NaCl-type SnSe; HSE06 hybrid DFT; unit-cell volume 216.3 Å³; number of formula units Z 4; volume per atom 27.03 Å³